As1 Fe2 Ni8 [C2/m] by r2SCAN meta-GGA -> cell volume per atom 11.1 Å3/atom
La2CoPdO6 [P21/c] by r2SCAN+U -> energy above the convex hull 0.0 meV atom⁻¹, crystal density 7.19 g cm⁻³
zircon-type NbBO4 by r2SCAN meta-GGA -> mean Bader charge on niobium atoms 2.94 e, mean Bader charge on boron atoms 2.45 e, mean Bader charge on oxygen atoms -1.35 e
BaMgAu4Sn2 [R-3m] by HSE06 hybrid DFT -> calculated band-gap energy 0.00 eV
At6 Fr2 Th1 [Fm-3m] by r2SCAN+rVV10 -> calculated largest spacing between adjacent energy levels near the Fermi level 3.063 eV, calculated electronic gap between occupied and empty levels 3.063 eV
Fe5 Ga2 Si1 [C2/m], double counting: fixed, bands: pbesol, kelvin: 600 by PBEsol+DMFT at 600 K with a fixed double counting, paramagnetic -> E_g (DMFT, paramagnetic) 0.0 eV, long-time local moment from DMFT 2.18 μ_B, largest unscreened (instantaneous) local moment along one axis within DMFT 2.53 μ_B
Sr0.5Pb0.5ZrO3/BaSnO3 on BaSnO3(001) by a dielectric-dependent hybrid+SOC -> valence band offset (first layer relative to the second layer) 1.238 eV, calculated band gap of the first layer 4.332 eV, calculated band gap of the second layer 3.031 eV
Mn3 Sc3 Se8 [R-3m] by HSE06 hybrid DFT -> calculated E_g (direct) 0.76 eV
Pd4 Pt2 Sr1 [I4/mmm] by r2SCAN meta-GGA -> incompressibility 151 GPa
As6Sb8Te86 glass (at.%) by r2SCAN with HSE06's shift (remark: a learned potential made the glass) -> real part of the refractive index at 1550 nm 4.811
As2 Ca1 Co1 Ru1 [I-4m2] by r2SCAN meta-GGA -> magnitude of the Co quadrupole coupling constant 11.1 MHz, maximum cobalt nuclear quadrupole resonance (NQR) frequency 2.38 MHz, Ru-site V_zz 1.69 ×10²¹ V/m², ruthenium electric field gradient (EFG) asymmetry parameter 0.00, magnitude of the Ru quadrupole coupling constant 18.8 MHz, maximum ruthenium nuclear quadrupole resonance (NQR) frequency 5.64 MHz
Ag2 F6 Ti1 [P42/mnm] by HSE06 hybrid DFT -> electronic part of the relative permittivity (ε_el) 2.54, refractive index 1.60, birefringence magnitude 0.017, optical reflectivity at photon energies below E_g 0.053, optical polarizability 11.3 Å³ per formula unit